Simulation summary

1. K9Y3Si12O32F2 in P-1: DFT (r2SCAN) elastic stiffness constant C24 12.3 GPa, elastic stiffness constant C25 1.2 GPa, elastic stiffness constant C26 -6.6 GPa, elastic stiffness constant C34 10.0 GPa, elastic stiffness constant C35 -7.6 GPa, elastic stiffness constant C36 2.1 GPa
2. Cd4BeSe5 in I-4, H interstitial defect: hybrid DFT (HSE06) trap level Et − Ev (+1/-1) 1.71 eV, trap depth Ec − Et (+1/-1) 0.26 eV
3. Mn5Ti3Ge2O20 in P2/c: r2SCAN+U formation energy -2.26 eV per atom
4. TaFe2Ru in F-43m: DFT (r2SCAN) shortest Fe–Fe bond length 2.61 Å, Ta–Fe nearest-neighbor distance 2.61 Å, Ta–Ru nearest-neighbor distance 2.61 Å